At the DFT-r2SCAN level, the lanthanum scandium nitride LaSc₂N₃ (space group No. 12) shows a formation energy from the elements of -1.9 eV/atom.